crystal & space group & case & theory & remark & result \\
\hline
CdBe4S2Se3 & R3m, #160 & - & DFT (PBEsol) & - & lowest optical phonon at the zone centre (negative if imaginary) 43.56 cm⁻¹; mean electronic relative permittivity 6.104; long-wavelength refractive index (mean over directions) 2.471; birefringence (extraordinary less ordinary index) 0.070 \\
CuZn5 & R32, #155 & - & hybrid DFT (HSE06) & - & lowest optical phonon at the zone centre (negative if imaginary) 93.50 cm⁻¹ \\
Ca2Cu4Te3Se & Cm, #8 & P = 6 GPa & DFT (r2SCAN) & - & lowest optical phonon at the zone centre (negative if imaginary) 41.92 cm⁻¹ \\
InLaPt2Al2 & P-3m1, #164 & - & DFT (PBEsol) & - & lowest optical phonon at the zone centre (negative if imaginary) 66.15 cm⁻¹ \\
Y2IrSi & Amm2 & - & DFT (r2SCAN) & - & lowest optical phonon at the zone centre (negative if imaginary) 90.82 cm⁻¹ \\
SrPd2In & P63/mmc, #194 & - & HSEsol & - & lowest optical phonon at the zone centre (negative if imaginary) 36.93 cm⁻¹ \\
W2AlC & P63/mmc & -2.25% biaxial strain in the (10-10) plane & hybrid DFT (HSE06) & - & lowest optical phonon at the zone centre (negative if imaginary) 62.22 cm⁻¹ \\
Cs2MgH4 & I4/mmm, #139 & - & DFT (PBEsol) & - & lowest optical phonon at the zone centre (negative if imaginary) 62.88 cm⁻¹ \\
Ni3Au2Bi & P-6m2 & - & optB88-vdW & - & lowest optical phonon at the zone centre (negative if imaginary) 14.79 cm⁻¹ \\
ScHfAu2 & Fm-3m, #225 & - & DFT (PBEsol) & - & lowest optical phonon at the zone centre (negative if imaginary) 46.17 cm⁻¹ \\
Cs2ZrCl6 & P-3m1 & - & DFT (PBEsol) & - & lowest optical phonon at the zone centre (negative if imaginary) 40.94 cm⁻¹; mean electronic relative permittivity 3.184; long-wavelength refractive index (mean over directions) 1.784; birefringence (extraordinary less ordinary index) -0.032 \\
Fe2BC & Amm2, #38 & - & DFT (r2SCAN) & - & lowest optical phonon at the zone centre (negative if imaginary) 194.3 cm⁻¹ \\
BaZrAs2O8 & P-3, #147 & - & DFT (PBEsol) & - & lowest optical phonon at the zone centre (negative if imaginary) 34.01 cm⁻¹; mean electronic relative permittivity 3.482; long-wavelength refractive index (mean over directions) 1.866; birefringence (extraordinary less ordinary index) -0.012 \\
LaTaP2 & R-3m, #166 & - & PET-MAD-S 1.6 (machine-learned potential) & - & lowest optical phonon at the zone centre (negative if imaginary) 92.36 cm⁻¹ \\
C5H7N11O6 & P-1, #2 & P = 1 GPa & r2SCAN+D3(BJ) & - & lowest optical phonon at the zone centre (negative if imaginary) 47.97 cm⁻¹ \\
CdZn3O4 & P-4m2, #115 & - & r2SCAN+D4 & - & lowest optical phonon at the zone centre (negative if imaginary) 62.68 cm⁻¹ \\
Sc2InAlN4 & P4mm, #99 & - & PET-OMat-S (machine-learned potential) & - & lowest optical phonon at the zone centre (negative if imaginary) -180.7 cm⁻¹ \\
Co3PtN & Pm-3m & +2% biaxial strain in the (001) plane, other dimensions held & SevenNet-0 (machine-learned potential) & - & lowest optical phonon at the zone centre (negative if imaginary) 93.03 cm⁻¹ \\
MgTiPtCu & F-43m & - & PET-OMat-S (machine-learned potential) & - & lowest optical phonon at the zone centre (negative if imaginary) 88.45 cm⁻¹ \\
Ba2Ag2CoO2Se2 & I4/mmm & - & PET-OMat-S (machine-learned potential) & - & lowest optical phonon at the zone centre (negative if imaginary) 46.11 cm⁻¹ \\
ditin trioxide (Sn2O3) & C2/m, #12 & - & HSE06+D3(BJ) & - & lowest optical phonon at the zone centre (negative if imaginary) 73.63 cm⁻¹ \\
HfSi4C3Ge2 & Cm & - & DFT (r2SCAN) & - & lowest optical phonon at the zone centre (negative if imaginary) 62.57 cm⁻¹ \\
LaGaAsF & P4/nmm & - & PET-MAD-S 1.6 (machine-learned potential) & - & lowest optical phonon at the zone centre (negative if imaginary) -84.71 cm⁻¹ \\
MgHg3Se3Te & P3m1 & - & DFT (PBEsol) & - & lowest optical phonon at the zone centre (negative if imaginary) 18.80 cm⁻¹ \\
calcium indium oxide (CaIn2O4) & Cmcm, #63 & biaxial ε∥ = +0.5%, (100) plane & DFT (PBEsol) & - & lowest optical phonon at the zone centre (negative if imaginary) 51.45 cm⁻¹ \\
K2GaInO4 & P2/m, #10 & - & MACE-MPA-0+D3(BJ) (machine-learned potential) & - & lowest optical phonon at the zone centre (negative if imaginary) 102.0 cm⁻¹ \\
Y4ScAl5 & P4/mmm & - & DFT (PBEsol) & - & lowest optical phonon at the zone centre (negative if imaginary) 74.01 cm⁻¹ \\
Ti3RuAl3Sn2 & P-62m, #189 & - & DFT (PBEsol) & - & lowest optical phonon at the zone centre (negative if imaginary) 112.3 cm⁻¹; resistivity from phonons at 300 K (in the basal plane) 100.4 μΩ cm; resistivity from phonons at 300 K (along c) 114.2 μΩ cm; electron-phonon coupling constant λ 0.400; electrons' mean free path at 300 K 2.689 nm \\
Mo2Co3Ag & P-6m2, #187 & - & DFT (r2SCAN) & - & lowest optical phonon at the zone centre (negative if imaginary) 53.60 cm⁻¹ \\
Cr3FeAl4 & P4/mmm, #123 & - & DFT (r2SCAN) & not the ground state & lowest optical phonon at the zone centre (negative if imaginary) 119.3 cm⁻¹ \\
BaZnGa2Al & I-4m2, #119 & - & hybrid DFT (HSE06) & - & lowest optical phonon at the zone centre (negative if imaginary) 78.47 cm⁻¹ \\
LaZn2P2 & I4/mmm & on the lattice of LaCu2P2 & PET-OMat-S (machine-learned potential) & - & lowest optical phonon at the zone centre (negative if imaginary) 111.2 cm⁻¹ \\